Calculations on 119Sn Mössbauer spectroscopy of K₂Zn₃SnAs₄ (Cm, No. 8) with r²SCAN+rVV10 yield a Sn Mössbauer isomer shift with respect to CaSnO₃ or SnO₂ of 1.77 mm/s, a Mössbauer quadrupole splitting of tin of 0.37 mm/s, a Vzz(Sn) of -4.33 ×10²¹ V/m² and an EFG asymmetry parameter η at the Sn site of 0.36. With r2SCAN, we obtain for YbNiH3 (Pm-3m) a Re(ε) at 633 nm of 4.2 and an imaginary part of the dielectric function at 633 nm of 4.6. With r²SCAN+SOC, we obtain for CaPt3O6 (Cmmm) (remark: The undoped crystal's own electrons and holes change the coefficient by 10 μV/K or more up to 10¹⁸ per cm³ at 300 K, up to 10²⁰ at 600 K and up to 10²⁰ at 900 K, and the second set's often at heavier doping and lower temperature too. Those values hang on the gap, and on giving electrons and holes the same relaxation time. r2SCAN usually makes a gap too narrow. HSE06 gives these bands a gap of 1.02 eV) a 300 K conductivity-to-relaxation-time ratio (undoped) of 0.057 ×10¹⁸ per Ω m s, a 600 K conductivity-to-relaxation-time ratio (undoped) of 1.6 ×10¹⁸ per Ω m s and a 900 K conductivity-to-relaxation-time ratio (undoped) of 5.8 ×10¹⁸ per Ω m s. Calculations on a (100)-oriented ordered Sr₀.₅Ca₀.₅SnO₃ surface (Pmn2₁, No. 31) (terminated by SrCaO₂ over 2 O, from the bulk band edges) with HSE06 yield a surface ionization energy of 5.47 eV. Calculations on p-type transport in AgAlGeTe₄ (I4̄, No. 82) with r²SCAN+SOC (remark: The undoped crystal's own electrons and holes change the coefficient by 10 μV/K or more up to 10¹⁸ per cm³ at 600 K and up to 10¹⁹ at 900 K, and the second set's often at heavier doping and lower temperature too. Those values hang on the gap, and on giving electrons and holes the same relaxation time. r2SCAN usually makes a gap too narrow. HSE06 gives these bands a gap of 0.88 eV) yield a thermoelectric power (TEP) at room temperature with doping of 1e+18 per cubic centimetre of 342 μV/K, a thermoelectric power (TEP) at room temperature with doping of 1e+19 per cubic centimetre of 174 μV/K, a thermoelectric power (TEP) at room temperature with doping of 1e+20 per cubic centimetre of 94 μV/K and a thermoelectric power (TEP) at room temperature with doping of 1e+21 per cubic centimetre of 53 μV/K. Calculations on Pd₃PtAl₄ (R3, No. 146) with r2SCAN yield an average net Bader charge per Pd atom of -1.72 e, an average net Bader charge per Pt atom of -2.64 e and an average net Bader charge per Al atom of 1.95 e. Calculations on C₁₈H₂₄Br₄I₂S₈ (C2/m, No. 12) with r²SCAN+rVV10 yield a hole eff. mass (3° from ab-plane normal) of 2.8 m_0, a hole eff. mass (b direction) of 5.0 m_0 and an effective hole mass along a direction 3° from the a axis of 17 m_0. With r²SCAN+rVV10 with HSE06 band edges, we obtain for a DyNiSb(110)/GaAs(110) junction (remark: 4f levels left out) a VBO (DyNiSb − GaAs) of 0.245 eV and a CBO (DyNiSb − GaAs) of -0.629 eV. With HSE06, we obtain for Eu₅Mn₂O₁₂ (C2/m, No. 12) a theoretical bandgap Eg for a single spin orientation of 4.22 eV. Calculations on Ni₆Ga₈Si (R3̄, No. 148) with r2SCAN yield a mean atoms-in-molecules (AIM) basin volume for Ni of 12.7 Å3, a mean atoms-in-molecules (AIM) basin volume for Ga of 14.0 Å3 and a mean atoms-in-molecules (AIM) basin volume for Si of 13.1 Å3. Calculations on TiTa₃ (Cmcm, No. 63) with r2SCAN yield a theoretical density of 13.79 g/cm3, a mean NN distance of 2.825 angstrom, a lattice parameter a of 6.593 angstrom, a lattice parameter b of 9.310 angstrom, a lattice parameter c of 4.635 angstrom and a mean first-shell distance at the Ta site of 3.022 angstrom. Calculations on Li₂TeF₆ (P3̄1m, No. 162) (P3̄1m ordering, 67% unlike pairs) with HSE06+BSE yield an Eb (lowest direct exciton) of 1.597 eV, a lowest optically allowed excitonic transition energy of 4.012 eV and an index of refraction at 589 nm (excitons included) of 1.768. Calculations on K3LiMo2O8 (P-3m1) with HSE06 yield a theoretical band gap of 5.95 eV. Calculations on Bi2OTe2 (Cmc21) with revTPSS (remark: doubtful: it includes the strain energy of another functional's geometry) yield a formation energy per atom of -0.49 eV atom⁻¹. With LDA, we obtain for MoIr₄Al₃ (P4/mmm, No. 123) a formation energy per atom of -0.62 eV atom⁻¹. With HSE06, we obtain for AgMg2GaS4 (I-42m) a theoretical band gap of 3.31 eV. Calculations on Mg14ZrSn (P-6m2) with r2SCAN yield an ωp of 3.81 eV, a root-mean-square Fermi velocity of 5.51 ×10⁵ m/s, a figure of merit ρ0λ of 20.9 ×10⁻¹⁶ Ω m², a plasma frequency along the direction where it is lowest of 2.69 eV, a plasma frequency along the direction where it is highest of 4.27 eV and a ρλ product along the best axis of 17.7 ×10⁻¹⁶ Ω m². Calculations on CaV₄O₁₀ (Pmm2, No. 25) with r²SCAN+U and HSE06 yield a stiffness coefficient c44 of 20.7 GPa, a stiffness coefficient c55 of 31.7 GPa and a stiffness coefficient c66 of 63.5 GPa. Calculations on La₂NiAg₃ (Pmm2, No. 25) with r2SCAN yield an Ag 4d orbital occupancy per atom of 9.8 and a silver 4d band centre (filled states only, Fermi level at zero) of -5.17 eV. Calculations on KNd₂CuS₄ (Cmcm, No. 63) with r²SCAN shifted to the HSE06 gap (remark: 4f levels left out) yield a theoretical optical absorption onset relative to Eg of 0.54 eV, a direct absorption onset at α = 10 μm⁻¹ of 3.47 eV, an α_direct at λ = 589 nm of 0.91 per μm and a theoretical maximum power conversion efficiency of a 0.5 μm thick solar cell from direct absorption of 12.3 %. Calculations on C₁₆H₁₁N₅S₂ (P1̄, No. 2) with r²SCAN+rVV10 shifted to the HSE06 gap yield a theoretical optical absorption onset relative to Eg of 0.12 eV, a direct absorption onset at α = 10 μm⁻¹ of 2.92 eV, an α_direct at λ = 589 nm of 0.00 per μm and a theoretical maximum power conversion efficiency of a 0.5 μm thick solar cell from direct absorption of 6.6 %. With HSE06, we obtain for LaGa₂ (P6/mmm, No. 191) (-2% uniaxial deformation along [11̄00]) a theoretical band gap of 0.00 eV. Experiment gives unstrained LaGa2 (P6/mmm) a band gap of 0 eV (a metal, no gap). With r²SCAN+rVV10, we obtain for BaHg₂Br₆ (C2/c, No. 15) a formation energy relative to the convex hull of 60 meV atom⁻¹, an energy of cohesion of 2.55 eV atom⁻¹, a theoretical density of 5.52 g/cm3 and a heat of formation with spin-orbit effects included of -1.151 eV atom⁻¹. With r2SCAN, we obtain for VMn₃Pd₁₂ (P4/mmm, No. 123) a V magnetic moment of -1.54 μ_B.